Simulation summary

HSE06 with r2SCAN's spin-orbit shift gives the phosphorene/GeSe vdW heterojunction a calculated bandgap of the bottom layer of 1.82 eV and a calculated bandgap of the top layer of 1.55 eV.
HSE06 with r2SCAN's spin-orbit shift predicts that the MoTe2/GeH vdW heterojunction has a calculated bandgap of the bottom layer of 1.95 eV and a calculated bandgap of the top layer of 1.37 eV.
HSE06 with r2SCAN's spin-orbit shift gives the ScOBr/Cu2WS4 vdW heterojunction a calculated bandgap of the bottom layer of 2.48 eV and a calculated bandgap of the top layer of 4.83 eV.
HSE06 with r2SCAN's spin-orbit shift gives GaS on Sb2Te3 a calculated bandgap of the bottom layer of 0.718 eV and a calculated bandgap of the top layer of 3.297 eV.